{"formula": "triclinic C14H20CoN18S2", "sg": "No. 2", "xc": "r2SCAN+rVV10", "energy above hull [meV/atom]": 285, "cohesive energy [eV/atom]": 4.53, "density [g/cm³]": 1.65}
{"formula": "rhombohedral Ga", "sg": "No. 166", "xc": "MS-PBEl", "density of states within about 0.4 eV of the Fermi level [states/eV per atom]": 0.281}
{"formula": "monoclinic Ba4Mg4Bi2SbAsH4", "sg": "No. 6", "xc": "DFT-PBEsol", "remark": "doubtful", "mean electron mass [m_e]": 0.32}
{"formula": "Ni3(AsO4)2", "sg": "P-1", "xc": "r2SCAN+U", "mean phonon frequency (Ni) [cm-1]": 206, "mean phonon frequency (As) [cm-1]": 326, "mean phonon frequency (O) [cm-1]": 482}
{"formula": "antiperovskite Sr3SnO", "case": "substitutional N impurity at the Sn site, defect formation energy minimized over growth conditions", "xc": "r2SCAN+rVV10 with HSE06 band edges", "remark": "further charges may be stable", "formation energy with Fermi level at valence band top (charge +1) [eV]": 2.90, "formation energy with Fermi level at valence band top (charge 0) [eV]": 3.02, "formation energy with Fermi level at valence band top (charge -1) [eV]": 3.76}
{"formula": "orthorhombic BaAuSeF", "sg": "No. 67", "xc": "DFT-r2SCAN", "rms displacement along one axis at 0 K (Ba) [Å]": 0.040, "rms displacement along one axis at 0 K (Au) [Å]": 0.043, "rms displacement along one axis at 0 K (Se) [Å]": 0.045, "rms displacement along one axis at 0 K (F) [Å]": 0.067}
{"formula": "amorphous As27Se65S8", "xc": "DFT-r2SCAN", "remark": "a learned potential made the glass", "static dielectric constant": 9.88}
{"formula": "orthorhombic CaIrZn", "sg": "No. 74", "xc": "DFT-r2SCAN", "remark": "metallic, and in good metals electrons carry most of the heat", "electronic thermal conductivity by Wiedemann Franz at 300 K [W/(m K)]": 9.4, "bulk over shear modulus": 2.52, "longitudinal sound speed [km/s]": 4.31, "transverse sound speed [km/s]": 2.20, "mean sound speed [km/s]": 2.46, "Debye temperature [K]": 280, "minimum lattice thermal conductivity [W/(m K)]": 0.71}
{"formula": "tetragonal Sc2VRu5B2", "sg": "No. 127", "xc": "DFT-r2SCAN", "states at the Fermi level [per eV per atom]": 0.64}
{"formula": "tetragonal CuFe2InSe4(001) surface", "sg": "No. 121", "case": "a half-occupied layer of Fe termination above 2 Se", "xc": "DFT-r2SCAN", "tensile surface stress averaged over directions [N/m]": -0.5}
{"formula": "cubic TlCu6O8I", "sg": "No. 225", "xc": "DFT-r2SCAN", "magnetisation [T]": 0.24, "spin polarisation at Fermi level [%]": 81}
{"formula": "trigonal AsAl3N2P2", "sg": "No. 156", "xc": "PET-OMat-S (machine-learned potential)", "lowest optical phonon at the zone centre (negative if imaginary) [cm⁻¹]": 42.33}
{"formula": "tetragonal InMn2Rh3", "sg": "No. 123", "xc": "MACE-MPA-0 (machine-learned potential)", "volume [Å³/atom]": 15.1}
{"formula": "cubic ScPdPtSn", "sg": "No. 216", "xc": "DFT-r2SCAN", "electrons per atom (filled shells, Sc 3d)": 1.8, "band centre from the Fermi level (filled shells, Sc 3d) [eV]": -2.89, "electrons per atom (filled shells, Pd 4d)": 9.4, "band centre from the Fermi level (filled shells, Pd 4d) [eV]": -3.42, "electrons per atom (filled shells, Pt 5d)": 9.1, "band centre from the Fermi level (filled shells, Pt 5d) [eV]": -3.75}
{"formula": "trigonal La2Ga6Sn", "sg": "No. 164", "xc": "DFT-r2SCAN", "bulk modulus [GPa]": 68}
{"formula": "BaTeH6", "sg": "C2", "xc": "DFT-PBEsol", "energy of formation [eV/atom]": 0.14}
{"formula": "C2/c Bi2Ti4O11(100) on P-3m1 CaMg2As2(0001)", "xc": "r2SCAN+rVV10", "work of separation [J/m²]": 0.79, "shortest distance across [Å]": 1.90, "interface dipole [eV]": 0.09}
{"formula": "monoclinic CaBi2O4", "sg": "No. 12", "xc": "MACE-MPA-0+D3(BJ) (machine-learned potential)", "volume [Å³/atom]": 17.2}
{"formula": "monoclinic LuTaSe4", "sg": "No. 13", "case": "under uniaxial strain of -1% in the [010] direction", "xc": "DFT-PBEsol", "energy relative to the unstrained cell [meV/atom]": 0.530, "uniaxial stress, positive in tension [GPa]": -0.724}
{"formula": "orthorhombic Ag2SiO3", "sg": "No. 19", "xc": "r2SCAN with spin–orbit coupling", "remark": "The undoped crystal's own electrons and holes change the coefficient by 10 μV/K or more up to 10¹⁹ per cm³ at 900 K, and the second set's often at heavier doping and lower temperature too. Those values, of which some even have their sign reversed, hang on the gap, and on giving electrons and holes the same relaxation time. r2SCAN usually makes a gap too narrow. HSE06 gives these bands a gap of 2.00 eV", "undoped carriers of each sign (600 K) [per cm³]": 8.9e+15, "undoped carriers of each sign (900 K) [per cm³]": 4.4e+17}
{"formula": "tetragonal CoZrSbO6", "sg": "No. 102", "case": "300 K", "xc": "r2SCAN+U", "cubic forces at classical thermal displacements percent of harmonic": 14, "four phonon percent of heat carrying phonons scattering": 5, "tunnelling percent of conductivity": 8}
{"formula": "tetragonal Ti2RhAu", "sg": "No. 123", "xc": "DFT-r2SCAN", "energy of formation [eV/atom]": -0.60}
{"formula": "C11b MoGe2", "case": "300 K", "xc": "DFT-r2SCAN", "cubic forces at classical thermal displacements percent of harmonic": 13, "four phonon percent of heat carrying phonons scattering": 14, "tunnelling percent of conductivity": 1}
{"formula": "monoclinic SrSnV2O8", "sg": "No. 15", "case": "substitutional Mo impurity at the vanadium site", "xc": "r2SCAN with HSE06 band edges", "zero phonon line (hole capture at charge 0) [eV]": 4.05, "relaxation energy (hole capture at charge 0) [eV]": 0.67, "mean phonon energy (hole capture at charge 0) [meV]": 86, "lower bound on the Huang Rhys factor (hole capture at charge 0)": 7.8, "classical barrier to nonradiative capture (hole capture at charge 0) [eV]": 4.23, "emission peak if radiative (hole capture at charge 0) [eV]": 3.37}